## MgNiPdIn (F-43m)
r2SCAN meta-GGA results
volume of the conventional unit cell: 248.8 Å³
number of atoms in the cell: 16

## MgNa2SnSe4 (I-4)
DFT-LDA results
cell volume: 434.3 Å³
number of atoms in the cell: 16
volume per atom: 27.14 Å³

## GaGeSe (C2/m)
r2SCAN+rVV10 results
volume of the unit cell: 289.0 Å³
number of formula units Z: 4
volume per atom: 24.08 Å³

## TbVO4 (I41/amd)
PBE+U results
unit cell volume (Z = 4): 331.0 Å³

## LiGaAs<sub>2</sub>O<sub>7</sub> (C2)
r2SCAN meta-GGA results
cell volume (22 atoms): 248.6 Å³

## GaVO4 (C2/m)
HSE06 hybrid DFT results
unit-cell volume: 272.3 Å³
number of formula units Z: 4

## Cr<sub>2</sub>Ti<sub>2</sub>CN<sub>3</sub> (P4/mmm)
r2SCAN meta-GGA results
cell volume V (Z = 1): 74.08 Å³

## CaPdIn<sub>4</sub> (Cmcm)
r2SCAN meta-GGA results
cell volume (Z = 4): 567.1 Å³
volume per atom: 23.63 Å³

## NiRuCu<sub>2</sub> (I4/mmm)
GGA-PBE results
unit cell volume (8 atoms): 98.86 Å³

## Au<sub>4</sub>SnGeSb<sub>2</sub> (Cmmm)
GGA-PBEsol results
conventional cell volume: 347.3 Å³
number of atoms in the cell: 16

## BeCdSi2P4 (I-4)
PET-OMat-S (machine-learned potential) results
cell volume V (16 atoms): 306.7 Å³

## La<sub>4</sub>GaSb (C2/c)
r2SCAN meta-GGA results
unit cell volume (Z = 4): 757.2 Å³
volume per atom: 31.55 Å³

## Ruddlesden-Popper Sr<sub>3</sub>Fe<sub>2</sub>O<sub>7</sub>
r2SCAN meta-GGA results
unit cell volume: 294.5 Å³
number of formula units Z: 2

## rutile (TiO<sub>2</sub>)
GGA-PBE results
cell volume: 64.14 Å³
number of atoms in the cell: 6

## Sc<sub>8</sub>FeRu<sub>3</sub>Pd<sub>4</sub> (I4/mmm)
SevenNet-0 (machine-learned potential) results
unit cell volume: 547.9 Å³
number of atoms in the cell: 32

## BaSr<sub>2</sub>Ti<sub>2</sub>O<sub>7</sub> (I4/mmm)
HSE06 hybrid DFT results
conventional cell volume: 316.6 Å³
number of atoms in the cell: 24
volume per atom: 13.19 Å³

## RhGeS (P2<sub>1</sub>/c)
SCAN results
unit cell volume: 195.1 Å³
number of atoms in the cell: 12

## VMn<sub>2</sub> (Fd-3m)
MS2 results
volume of the conventional unit cell: 273.9 Å³
number of formula units Z: 8

## NaPbF<sub>3</sub> (R3c)
r2SCAN meta-GGA results
unit cell volume (hexagonal axes, Z = 6): 474.0 Å³
volume per atom: 15.80 Å³

## Al<sub>2</sub>RhSe<sub>5</sub> (P2<sub>1</sub>/m)
r2SCAN+rVV10 results
unit cell volume (Z = 8): 1542 Å³

## NiMnO3 (C2/m)
HSE06 hybrid DFT results
cell volume V: 206.0 Å³
number of atoms in the cell: 20

## KMn<sub>2</sub>S<sub>2</sub> (I4/mmm)
GGA-PBE results
unit cell volume (10 atoms): 199.0 Å³
volume per atom: 19.90 Å³

## Tb2Co3Ga9 (Cmcm)
r2SCAN meta-GGA results
cell volume V (56 atoms): 863.0 Å³
volume per atom: 15.41 Å³

## Li2TaPO6 (P4/m)
SevenNet-l3i5 (machine-learned potential) results
unit cell volume: 97.09 Å³
number of formula units Z: 1

## Ga<sub>3</sub>Al<sub>5</sub>P<sub>8</sub> (P3m1)
r2SCAN meta-GGA results
volume of the conventional unit cell (16 atoms): 327.4 Å³

## Ga3N2As (P3m1)
HSE06 hybrid DFT results
unit cell volume (Z = 2): 175.9 Å³

## AgGaP<sub>2</sub>S<sub>6</sub> (C2)
r2SCAN+D3(BJ) results
unit cell volume: 408.6 Å³
number of atoms in the cell: 20

## NiMnO(PO4) (C2/c)
HSE06 hybrid DFT results
unit cell volume (Z = 4): 342.7 Å³
volume per atom: 10.71 Å³

## BaRu<sub>2</sub>Ge<sub>2</sub> (I4/mmm)
GGA-PBEsol results
cell volume V (Z = 2): 203.0 Å³

## NaNCO (R3m)
GGA-PBEsol results
unit cell volume (hexagonal axes, Z = 3): 170.2 Å³

## Sr<sub>3</sub>CaCl<sub>8</sub> (I4/mmm)
r2SCAN+D3(BJ)-ATM results
volume of the conventional unit cell: 654.3 Å³
number of formula units Z: 2

## SiGeSb (P-3m1)
GGA-PBEsol results
remark: doubtful: it relaxed to a cell whose proportions differ from the given one's by over 8%
cell volume V (6 atoms): 167.4 Å³